Computed values

According to DFT-r2SCAN, alpha-Cr₂Ti (+3.38% [001]/[110] shear strain) has a lowest zone-center optical phonon frequency (negative if imaginary) of 233.6 cm^-1.

At the r²SCAN + spin-orbit coupling level, inverse Heusler RhFe₂Si shows a spin-only magnetisation of 1.23 T.

At the DFT-r2SCAN level, TaNiSi (Pnma) shows a modulus of elasticity in shear of 108 GPa, an E-modulus of 282 GPa, a Poisson's ratio ν of 0.30, a ρ of 11.2 g/cm³, a bulk modulus of elasticity of 238 GPa and an elastic anisotropy (universal index) of 0.28.

At the r²SCAN+rVV10 level, an Ir(111)/GaPO₄(011̄2) stack (remark: this method failed a lab check: a work of adhesion's change between two substrates) shows an interfacial cleavage energy of 1.08 J/m², a W_adh (upper limit 2 × metal surface energy) of 1.08 J/m² and a contact angle θ of 129 deg.

According to r²SCAN+rVV10, amorphous indium-germanium-tellurium-selenium (14 at.% In, 29 at.% Ge, 17 at.% Te and 40 at.% Se) (remark: a learned potential made the glass) has an average Ge Born effective charge Z* of 2.17 e, an average In Born effective charge Z* of 3.08 e, an average Se Born effective charge Z* of -2.07 e and an average Te Born effective charge Z* of -1.40 e.

According to DFT-HSE06, MoAlSr₄O₈ (Cmmm, No. 65) has a computed direct band gap of 1.44 eV.

At the DFT-r2SCAN level, W₂BiSe₂S₂BrCl₂ (P1, No. 1) shows a mean atomic volume of 25.9 Å^3/atom.

According to DFT-r2SCAN, Mo₅Cs₂O₁₆ (C2/c, No. 15) has an electron effective mass m_n* (density of states) of 7.7 m_0, a conduction band effective density of states N_c at 300 K of 5.4e+20 cm^-3, an energy separation between the two lowest conduction bands of 0.00 eV, a hole effective mass m_p* of 5.8 m_0, a hole DOS effective mass of 9.6 m_0 and an effective DOS N_v (T = 300 K) of 7.5e+20 cm^-3.

At the DFT-r2SCAN level, RuIrNi2Al4 (Pmm2) (+2.25% biaxial strain in the (001) plane) shows a mean atomic volume of 13.0 Å^3/atom.

According to DFT-HSE06, Ir₃Se₂Te₄ (C2/m, No. 12) (uniaxially strained by -1.5% along [100]) has a computed VBM–CBM gap of 0.00 eV.

According to r²SCAN+U shifted to the HSE06 gap, V₂BaO₅ (Pmmn, No. 59) has an a-axis refractive index at 589 nm of 1.99, a real part of the refractive index for E ∥ b at 589 nm of 2.00 and a refractive index n_c at 589 nm of 2.11.

According to DFT-HSE06, PtPd2Al (P4/mmm) has a formation energy from the elements of -0.77 eV/atom.